First-principles data

| Formula | Space group | Case | Theory | Remark | Result | measured |
|---|---|---|---|---|---|---|
| hexagonal Mn₃Sn | P6₃/mmc, #194 | at 600 kelvin | r2SCAN meta-GGA | - | cubic anharmonic force as a percentage of the harmonic force at classical thermal displacements 25; 4ph percentage of the scattering rate of heat-carrying modes 17; 100 × κC/(κP + κC) 10 | - |
| Cu2HgSiS2Se2 | Fmm2 | - | r2SCAN0 | - | calculated band gap 2.3 eV | - |
| Kr | Im-3m, #229 | - | G0W0+BSE | - | binding energy E_bind of the lowest momentum-direct exciton 2.054 eV; energy of the first bright exciton 9.749 eV; threshold energy for strong absorption (10 per micrometer) 9.502 eV; spectral reflectance at 589 nm 2.443 %; n(589 nm) 1.371; n(193 nm) 1.467 | Kr (solid, Fm-3m): exciton binding energy = 1.5 eV (Frenkel exciton, gap minus lowest exciton energy), refractive index = 1.346 (at 546.1 nm, solid at the triple point) |
| YSc2Sb3 | I4/mmm | - | r2SCAN+rVV10 | - | shear modulus G 40.8 GPa; Young modulus 102 GPa; Poisson ratio 0.25; density ρ 5.64 g cm⁻³; incompressibility K 69.2 GPa; elastic anisotropy (universal index) 1.1 | - |
| MgPd2Te | P4/mmm | - | r2SCAN meta-GGA | - | small-sphere absorption in water over the 400–700 nm range 18 μm²/μm³; small-sphere absorption in water over the 700–1350 nm range 9.6 μm²/μm³ | - |
| Ag₂CdSnSe₂S₂ | Fmm2, #42 | Sr(Ag) center | r2SCAN+rVV10 with HSE06 band edges | - | charge-state transition level (+/0) referenced to the VBM 0.89 eV; charge-state transition level (+/0) under the CBM 0.02 eV | - |
| AgAuBr2 | C2/m | - | r2SCAN+rVV10 | - | mh* along b 0.45 m_e; effective mass of holes at 6° to the a-axis 1.1 m_e; hole eff. mass (6° from ab-plane normal) 2.7 m_e | - |
| Sr5Rh2 | C2/c | - | r2SCAN meta-GGA | - | mean Sr Bader volume 26.8 Å³; mean Rh Bader volume 52.8 Å³ | - |
| SC16 GaAs | Pa-3 | +3% uniaxial strain along [001] | SevenNet-l3i5 (machine-learned potential) | - | frequency of the lowest Γ-point optical mode (negative values denote imaginary frequencies) 58.52 cm-1 | - |
| Dy2NiAs2 | P63/mmc | - | HSE06 hybrid DFT | - | undoped Seebeck coefficient at 300 K in the density-of-states scattering model 15 μV K⁻¹; undoped Seebeck coefficient at 600 K in the density-of-states scattering model 13 μV K⁻¹; undoped Seebeck coefficient at 900 K in the density-of-states scattering model 15 μV K⁻¹ | - |
| Li2Ba2PSb | P-6m2 | (11-20) surface, 9.4 Å film | HSE06 hybrid DFT | - | avg. NN distance rNN 2.757 angstrom; film thickness (nucleus to nucleus) 9.426 angstrom; shortest interatomic distance 2.251 angstrom | - |
| SmPdAs | P63mc | - | r2SCAN meta-GGA | - | shear modulus G 43.0 GPa; Young modulus 114 GPa; Poisson ratio 0.32; density ρ 8.83 g cm⁻³; incompressibility K 99.7 GPa; elastic anisotropy (universal index) 0.24 | - |
| ZrRhPdIn | F-43m, #216 | - | r2SCAN meta-GGA | - | ε2^inter(0.5 eV) 57; ε2^inter(0.75 eV) 43; ε2^inter(1 eV) 36; ε2^inter(1.25 eV) 13; ε2^inter(1.5 eV) 8.4; ε2^inter(2 eV) 12 | - |
| Sb2TeSe2 | R3m | - | r2SCAN+rVV10 and r2SCAN | - | Tr(ε∞)/3 25.88 | - |
| VIr2Co | P4/mmm | Ti substituting for V, 1 in 8 | MS1 | - | density of states within about 0.4 eV of the Fermi energy 0.543 states/eV per atom | - |
| Pd₇Zn₃ | C2/m, #12 | - | r2SCAN meta-GGA | - | ε2^inter(3 eV) 10; ε2^inter(5 eV) 5.3 | - |
| film of V₃B₂(100) (P4/mbm) on IGZO(11-20) (R3m) | - | - | r2SCAN+rVV10 | - | minimum atom–atom distance between film and substrate 1.91 angstrom; interfacial dipole energy -0.49 eV | - |
| Al₂NP | P-4m2, #115 | O(N) center, on 1 of 8 sublattice sites | r2SCAN meta-GGA | - | substitution energy -1.9 eV | - |
| RbMnP | P4/nmm | - | r2SCAN+rVV10 and HSE06 | - | frequency of the strongest IR mode 271 cm-1; band strength A of the most intense IR absorption 558 km/mol; sum of IR intensities 667 km/mol; frequency of the highest polar LO mode 318 cm-1 | - |
| film of titanium aluminide (110) (P4/mmm) on zinc diarsenide (100) (P2₁/c) | - | - | r2SCAN+rVV10 | - | minimum atom–atom distance between film and substrate 2.44 angstrom; interfacial dipole energy 0.24 eV | - |
| La₄W₃N₁₀ | I4/mmm, #139 | - | r2SCAN meta-GGA | - | nearest-neighbour bond length d(W–N) 2.00 angstrom; nearest-neighbour bond length d(La–N) 2.49 angstrom | - |
| NiSeTe | P2₁3, #198 | under 5 GPa | PET-OMat-S (machine-learned potential) | - | atomic volume 19 Å3/atom | - |
| Ir₂Sn₃ | P6₃/mmc, #194 | - | r2SCAN meta-GGA | - | Fermi-level DOS including spin-orbit effects 0.35 per eV per atom | - |
| ScIn3O6 | P-1 | - | r2SCAN meta-GGA | - | atomic volume 12 Å3/atom | - |
| CaMgBi | I4/mmm, #139 | - | r2SCAN+rVV10 | - | enthalpy of formation -0.7 eV per atom | - |
| ScPd₇Te₂ | I4/mmm, #139 | - | r2SCAN meta-GGA | metallic, and in good metals electrons carry most of the heat | B/G 4.28; longitudinal wave velocity 4.22 km/s; shear wave velocity 1.78 km/s; vm 2.01 km/s; characteristic Debye temperature Θ 228 K; minimal lattice thermal conductivity (k_min) 0.63 W/m-K | - |
| SrEr₂S₄ | Pnma, #62 | at 600 kelvin | r2SCAN meta-GGA | - | median velocity of phonons carrying heat along the worst-conducting direction 1.6 km/s; median phonon lifetime (heat-carrying modes, minimum-κ direction) 8.6 ps | - |
| C4O6 | P21/c | at 2 GPa | r2SCAN+D4 | - | atomic volume 10 Å3/atom | - |
| Gd₄Al₄O₁₁ | Pm, #6 | - | r2SCAN meta-GGA | - | TC 8.9 K; mean-field critical temperature 19 K; Curie–Weiss θ -8.9 K; bandwidth of the spin-wave dispersion 2.9 meV | - |
| Zr₄PN₃ | P6₃/mmc, #194 | - | r2SCAN meta-GGA | - | mean Bader effective charge QB of Zr 1.88 e; mean Bader effective charge QB of P -1.61 e; mean Bader effective charge QB of N -1.96 e | - |
| Hf₂NbFe₈Al | R3m, #160 | - | r2SCAN meta-GGA | - | plasma energy 3.00 eV; Fermi-surface rms average of vF 2.94 ×10⁵ m/s; ρ0λ product 17.0 ×10⁻¹⁶ Ω m²; minimum plasma energy ħω_p 2.95 eV; maximum Drude plasma frequency 3.11 eV; resistivity–mean free path product along the best axis 17.0 ×10⁻¹⁶ Ω m² | - |
| Ba₂Pt₂GaSn₃ | Cm, #8 | - | r2SCAN meta-GGA | - | real permittivity ε′ at 633 nm 1.3; imaginary part of the dielectric function at 633 nm 14 | - |